First-principles data

At the HSE06 level, Sc2CF2 [#59] shows a calculated minimum direct band gap of 1.67 eV.